Within r2SCAN meta-GGA, ScAl2Ge (I4/mmm) is found to have a field gradient Vzz (Sc) of -0.84 ×10²¹ V/m², a field gradient's asymmetry (Sc) of 0.00, a quadrupole coupling size (Sc) of 4.46 MHz, a highest NQR line (Sc) of 0.956 MHz, a field gradient Vzz (Al) of 0.27 ×10²¹ V/m² and a field gradient's asymmetry (Al) of 0.00.

Within r2SCAN meta-GGA, LaZnGeF (No. 129) is found to have a field gradient Vzz (La) of 5.20 ×10²¹ V/m², a field gradient's asymmetry (La) of 0.00, a quadrupole coupling size (La) of 25.9 MHz, a highest NQR line (La) of 5.55 MHz, a field gradient Vzz (Zn) of -2.10 ×10²¹ V/m² and a field gradient's asymmetry (Zn) of 0.00.

Within r2SCAN meta-GGA, TiFe2Pt9 (No. 123) is found to have a field gradient Vzz (Ti) of -0.26 ×10²¹ V/m², a field gradient's asymmetry (Ti) of 0.02, a quadrupole coupling size (Ti) of 1.58 MHz and a highest NQR line (Ti) of 0.339 MHz.

Within r2SCAN+U, Na4Ni(P2O7)F2 (No. 74) is found to have a field gradient Vzz (Ni) of 0.29 ×10²¹ V/m², a field gradient's asymmetry (Ni) of 0.22, a quadrupole coupling size (Ni) of 1.14 MHz, a highest NQR line (Ni) of 0.575 MHz, a field gradient Vzz (P) of 6.47 ×10²¹ V/m² and a field gradient's asymmetry (P) of 0.26.

Ni2PdGe4 (No. 166) was studied in r2SCAN meta-GGA, where its field gradient Vzz (Ni) equals -0.27 ×10²¹ V/m², its field gradient's asymmetry (Ni) equals 0.00, its quadrupole coupling size (Ni) equals 1.06 MHz, its highest NQR line (Ni) equals 0.529 MHz, its field gradient Vzz (Pd) equals -8.65 ×10²¹ V/m² and its field gradient's asymmetry (Pd) equals 0.00.

Within r2SCAN meta-GGA, InSn5 (Cmmm) is found to have a field gradient Vzz (In) of 3.27 ×10²¹ V/m², a field gradient's asymmetry (In) of 0.45, a quadrupole coupling size (In) of 61.0 MHz and a highest NQR line (In) of 10.0 MHz.

MoP (No. 109) was studied in r2SCAN meta-GGA, where its field gradient Vzz (Mo) equals -2.41 ×10²¹ V/m², its field gradient's asymmetry (Mo) equals 0.88, its quadrupole coupling size (Mo) equals 1.28 MHz, its highest NQR line (Mo) equals 0.346 MHz, its field gradient Vzz (P) equals -1.12 ×10²¹ V/m² and its field gradient's asymmetry (P) equals 0.75.

Within r2SCAN+rVV10, Sr2Ag2BiAs (No. 187) is found to have a field gradient Vzz (Sr) of 0.57 ×10²¹ V/m², a field gradient's asymmetry (Sr) of 0.00, a quadrupole coupling size (Sr) of 4.23 MHz, a highest NQR line (Sr) of 0.705 MHz, a field gradient Vzz (Bi) of -17.4 ×10²¹ V/m² and a field gradient's asymmetry (Bi) of 0.00.

C7HClKNO4 (No. 14) was studied in r2SCAN+rVV10, where its field gradient Vzz (Cl) equals 36.0 ×10²¹ V/m², its field gradient's asymmetry (Cl) equals 0.12, its quadrupole coupling size (Cl) equals 71.1 MHz and its highest NQR line (Cl) equals 35.6 MHz.

La4Cu3MoO12 (No. 11) was studied in r2SCAN+U, where its field gradient Vzz (Mo) equals -8.27 ×10²¹ V/m², its field gradient's asymmetry (Mo) equals 0.13, its quadrupole coupling size (Mo) equals 4.40 MHz and its highest NQR line (Mo) equals 1.32 MHz.

Within r2SCAN meta-GGA, KIn(SeO3)2 (Pnma) is found to have a field gradient Vzz (K) of 1.95 ×10²¹ V/m², a field gradient's asymmetry (K) of 0.06, a quadrupole coupling size (K) of 2.84 MHz, a highest NQR line (K) of 1.42 MHz, a field gradient Vzz (In) of -1.59 ×10²¹ V/m² and a field gradient's asymmetry (In) of 0.35.

Ce2TaWN6 (P21/c) was studied in r2SCAN meta-GGA, where its field gradient Vzz (Ta) equals -6.49 ×10²¹ V/m², its field gradient's asymmetry (Ta) equals 0.70, its quadrupole coupling size (Ta) equals 497 MHz, its highest NQR line (Ta) equals 101 MHz, its field gradient Vzz (W) equals -8.32 ×10²¹ V/m² and its field gradient's asymmetry (W) equals 0.47.

Within r2SCAN meta-GGA, Ti10Ga3Sb3 (No. 189) is found to have a field gradient Vzz (Ga) of 6.58 ×10²¹ V/m², a field gradient's asymmetry (Ga) of 0.77, a quadrupole coupling size (Ga) of 27.2 MHz, a highest NQR line (Ga) of 14.9 MHz, a field gradient Vzz (Sb) of 10.8 ×10²¹ V/m² and a field gradient's asymmetry (Sb) of 0.95.

LaRhSi2 (R-3m) was studied in r2SCAN meta-GGA, where its field gradient Vzz (Si) equals 0.83 ×10²¹ V/m² and its field gradient's asymmetry (Si) equals 0.01.

Y2Ni3Ga (P63/mmc) was studied in r2SCAN meta-GGA, where its field gradient Vzz (Y) equals 1.16 ×10²¹ V/m², its field gradient's asymmetry (Y) equals 0.00, its field gradient Vzz (Ni) equals 1.33 ×10²¹ V/m², its field gradient's asymmetry (Ni) equals 0.78, its quadrupole coupling size (Ni) equals 5.23 MHz and its highest NQR line (Ni) equals 2.87 MHz.

SbAsS3 (No. 62) was studied in r2SCAN+rVV10, where its field gradient Vzz (Sb) equals -18.6 ×10²¹ V/m², its field gradient's asymmetry (Sb) equals 0.48, its quadrupole coupling size (Sb) equals 245 MHz, its highest NQR line (Sb) equals 70.5 MHz, its field gradient Vzz (As) equals -13.7 ×10²¹ V/m² and its field gradient's asymmetry (As) equals 0.01.

TaIr4Al5 (No. 123) was studied in r2SCAN meta-GGA, where its field gradient Vzz (Ta) equals 20.0 ×10²¹ V/m², its field gradient's asymmetry (Ta) equals 0.00, its quadrupole coupling size (Ta) equals 1536 MHz and its highest NQR line (Ta) equals 329 MHz.

In3Sn2Bi (No. 11) was studied in r2SCAN meta-GGA, where its field gradient Vzz (Bi) equals -37.0 ×10²¹ V/m², its field gradient's asymmetry (Bi) equals 0.17, its quadrupole coupling size (Bi) equals 378 MHz and its highest NQR line (Bi) equals 62.9 MHz.

Within r2SCAN meta-GGA, MgZnF4 (No. 30) is found to have a field gradient Vzz (Mg) of -0.22 ×10²¹ V/m², a field gradient's asymmetry (Mg) of 0.71, a quadrupole coupling size (Mg) of 1.08 MHz, a highest NQR line (Mg) of 0.300 MHz, a field gradient Vzz (Zn) of -1.34 ×10²¹ V/m² and a field gradient's asymmetry (Zn) of 0.23.

Within r2SCAN meta-GGA, HfZrBi (Pnma) is found to have a field gradient Vzz (Hf) of 12.8 ×10²¹ V/m², a field gradient's asymmetry (Hf) of 0.22, a quadrupole coupling size (Hf) of 1046 MHz, a highest NQR line (Hf) of 223 MHz, a field gradient Vzz (Zr) of 6.69 ×10²¹ V/m² and a field gradient's asymmetry (Zr) of 0.98.

Within r2SCAN meta-GGA, Cu14AuAs (Amm2) is found to have a field gradient Vzz (As) of 6.60 ×10²¹ V/m², a field gradient's asymmetry (As) of 0.28, a quadrupole coupling size (As) of 49.6 MHz and a highest NQR line (As) of 25.1 MHz.

Within r2SCAN meta-GGA, SrGa2Al2 (No. 129) is found to have a field gradient Vzz (Sr) of 1.77 ×10²¹ V/m², a field gradient's asymmetry (Sr) of 0.00, a quadrupole coupling size (Sr) of 13.0 MHz and a highest NQR line (Sr) of 2.17 MHz.

Fe2P2O7 (No. 2) was studied in r2SCAN+U, where its field gradient Vzz (Fe) equals 15.1 ×10²¹ V/m², its field gradient's asymmetry (Fe) equals 0.45, its field gradient Vzz (P) equals 6.52 ×10²¹ V/m² and its field gradient's asymmetry (P) equals 0.03.

BaRu4Si4 (No. 86) was studied in r2SCAN meta-GGA, where its field gradient Vzz (Ba) equals 15.2 ×10²¹ V/m², its field gradient's asymmetry (Ba) equals 0.00, its quadrupole coupling size (Ba) equals 86.6 MHz, its highest NQR line (Ba) equals 43.3 MHz, its field gradient Vzz (Ru) equals 2.37 ×10²¹ V/m² and its field gradient's asymmetry (Ru) equals 0.88.